Calculated properties

majindeite (Mg2Mo3O8), Cr-on-Mg substitution, 2b site (1/3, 2/3, 0.44); r2SCAN with HSE06 band edges (remark: further charges may be stable); unpaired-spin count for q = +1: 3; unpaired-spin count for q = 0: 2